rev-vdW-DF2 gives LiCu3 in Pm-3m, #221 an electronic density of states near the Fermi level (within about 0.2 eV) of 0.352 states/eV per atom. MS2 gives VCu in P4/mmm, #123 (lattice parameters set to VPt values) an electronic density of states near the Fermi level (within about 0.2 eV) of 1.241 states/eV per atom and a mean Fermi speed of 3.185 10⁵ m/s.